Computed values

| Crystal | Space group | Case | Functional | Remark | Result |
|---|---|---|---|---|---|
| SrNi2TeO6 | R3 | at 300 K | r²SCAN+U | - | median phonon mean free path for heat conduction 62 nm; median v_g (heat carriers) 3.2 km/s; median phonon lifetime (heat-carrying modes) 14 ps |
| LaNi3B | Imma | - | DFT (r2SCAN) | - | La 5d partial density of states at the Fermi level per eV per La atom 0.56; La 4f partial density of states at the Fermi level per eV per La atom 0.051; Ni 3d partial density of states at the Fermi level per eV per Ni atom 0.39; B 2p partial density of states at the Fermi level per eV per B atom 0.44 |
| NaRa4B3N6 | Im-3m | - | r²SCAN shifted to the HSE06 gap | - | direct absorption coefficient at 589 nm 0.00 per μm; ideal PCE at 0.5 μm absorber thickness (direct transitions only) 0.1 % |
| Ag2ZnAl3 | P4/mmm | - | DFT (r2SCAN) | - | number of 4d electrons per silver atom in filled states 9.7; occupied Ag 4d band centre relative to E_F -5.83 eV; number of 3d electrons per zinc atom in filled states 9.9; occupied Zn 3d band centre relative to E_F -7.88 eV; number of 3p electrons per aluminum atom in filled states 2.5; occupied Al 3p band centre relative to E_F -4.15 eV |
| KTl3Cr2V2Cl10F2 | P1 | - | DFT (r2SCAN) | - | formation energy -1.72 eV per atom |
| O-Ta glass (28.6 at.% Ta, balance O) | - | La-on-Ta substitution (La_Ta) | hybrid DFT (HSE06) | this method failed its lab check; a learned potential made the glass | site-to-site standard deviation of the ε(0/-1) transition level relative to the valence band maximum 0.40 eV; site-to-site standard deviation of the ε(-1/-2) transition level relative to the valence band maximum 0.22 eV; site-to-site standard deviation of the ε(0/-2) transition level relative to the valence band maximum 0.30 eV |
| silver sulfate (Ag2SO4) | I-42m | - | DFT (r2SCAN) | - | electron polaron coupling constant α 3.96; polaron binding energy for electrons 107 meV; e⁻ polaron eff. mass 1.2 mₑ; Frohlich coupling strength for holes 6.04; mean energy of the longitudinal polar phonons 26 meV |
| BaMgGe | P4/nmm | - | rev-vdW-DF2 | - | magnetic moment per atom 0.00 Bohr magnetons per atom |
| AgScSe2 | P2_12_12_1 | - | DFT (r2SCAN) | - | Frohlich coupling strength for holes 1.01; E_b (hole polaron) 31 meV; polaron-renormalized hole effective mass 0.75 mₑ; mean energy of the longitudinal polar phonons 30 meV |
| La3Cu2Al3 | Cmcm | - | DFT (r2SCAN) | - | K_0 48 GPa |
| Gd4Hf3O12 | P-1 | - | DFT (r2SCAN) | - | magnitude of m_s(Gd) with SOC 6.80 Bohr magnetons |
| GaGeBr | Cmcm | - | r²SCAN+rVV10 | - | formation energy -0.43 eV per atom |
| ScAuZnAl (110) surface | F-43m | 6.8-Å-thick slab | hybrid DFT (HSE06) | doubtful: it includes the strain energy of another functional's geometry | surface energy 1.12 J m-2 |
| Cu2FeScO4 | P-3m1 | - | r²SCAN+U | - | hydrostatic pressure coefficient of the energy gap 5.1 meV/GPa; computed band-gap deformation potential dE_g/d ln V -0.74 eV; computed dE_g^dir/d ln V -0.93 eV; volume dependence of the magnetic moment, ∂ln m/∂ln V 0.07; bulk modulus B 145 GPa |
| Ni2CoSb | P4/mmm | - | DFT (r2SCAN) | - | spin wave (SW) bandwidth W_SW 147 meV |
| Zr2NiP (10-1) surface | P2_1/m | terminated by 2 Zr over NiP | DFT (r2SCAN) | - | surface energy 1.70 J m-2 |
| BaTi3(BO3)4 | C2 | - | r²SCAN+U | - | volume per atom 10.9 Å³ per atom |
| Pd2In3 | - | (100) film, about 11 Å thick | DFT (PBEsol) | - | unit-cell parameter a 3.573 angstrom; b lattice parameter 7.282 angstrom; mean nearest-neighbour distance 2.700 angstrom; out-of-plane distance between the outermost atoms 9.674 angstrom |
| La2AgAu4Ga3 | P-4m2 | - | DFT (r2SCAN) | - | K_0 97 GPa |
| Tl3Sc2PaS6 | C2/m | - | r²SCAN+rVV10 | - | formation energy -1.49 eV per atom |
| Sr2CuZn2 | C2/m | - | DFT (r2SCAN) | - | Im ε_inter at ħω = 0.5 eV 114; Im ε_inter at ħω = 0.75 eV 56; Im ε_inter at ħω = 1 eV 31; Im ε_inter at ħω = 1.25 eV 22; Im ε_inter at ħω = 1.5 eV 14; Im ε_inter at ħω = 2 eV 9.1 |
| MgFeRu3Os2Al2Si7 | P-1 | - | r²SCAN+rVV10 | - | formation energy -0.54 eV per atom |
| KTaO3–K0.5Ag0.5TaO3 heterointerface grown on SrTiO3(001) | - | - | a dielectric-dependent hybrid with spin–orbit coupling | this method failed a lab check: barrier for electrons | conduction-band edge of the second layer above that of the first layer 0.107 eV |
| CaAl | Pbcm | - | DFT (r2SCAN) | - | D(E_F) 0.71 per eV per atom |